Simulation summary

[PBEsol+DMFT] orthorhombic Sc2NiAs (space group Amm2), (001) biaxial strain, ε = -3%: electronic specific heat coefficient = 5.480 mJ/(mol K²)